DFT results

Compound	Symmetry	Method	Result
orthorhombic SmPdGa	Pnma	r²SCAN	formation energy -0.9 eV per atom
tetragonal Be₂SnGeP₄	I4̄	r²SCAN	ΔE_hull 15 meV per atom; crystal binding energy relative to isolated atoms 3.84 eV per atom; crystal density 3.70 g/cm³; SOC-corrected formation energy -0.305 eV per atom